Calculated properties

Compound, Space group, Case, Theory, Remark, Result
Ac2InNi2, "Cmmm, no. 65", -, DFT (r2SCAN), -, Ac-6d N(EF) per eV per Ac atom 0.57; Ac-5f N(EF) per eV per Ac atom 0.12; Ni-3d N(EF) per eV per Ni atom 0.46; In-5s N(EF) per eV per In atom 0.037; In-5p N(EF) per eV per In atom 0.53
BiIn3S4, "Cc, no. 9", "S-on-In antisite defect, on the 4a site, fractional coordinates 0.03, 0.39, 0.78", r2SCAN+rVV10 with HSE06 band edges, further charges may be stable, no-phonon line energy for hole trapping by the defect in charge state +2 0.63 eV
ceria (CeO2), -, "Mo interstitial defect, growth conditions most conducive to defect formation", r2SCAN with HSE06 band edges, further charges may be stable, defect formation enthalpy with the Fermi energy at midgap -0.85 eV
Cl6CsRe, "R-3, no. 148", -, r2SCAN+rVV10, -, Vzz at the Cs nucleus -1.67 ×10²¹ V/m²; Cs-site field-gradient asymmetry parameter 0.00; magnitude of the Cs quadrupole coupling constant 0.139 MHz; frequency of the uppermost Cs NQR line 0.030 MHz; Vzz at the Re nucleus -10.9 ×10²¹ V/m²; Re-site field-gradient asymmetry parameter 0.00